Computed values

According to Boltzmann equation in r²SCAN, Sc4In2O (I4/mmm) (remark: without scattering by electrons; metallic, and in good metals electrons carry most of the heat; the lattice part leaves out scattering by electrons, so may be too high) has a ratio of the best direction's lattice thermal conductivity to the worst's at 300 K by the Boltzmann equation in r2SCAN of 4.28, a lattice thermal conductivity in r2SCAN at 300 K in the worst direction of 1.97 W/(m K) and a mean lattice thermal conductivity at 300 K by the Boltzmann equation in r2SCAN of 6.28 W/(m K).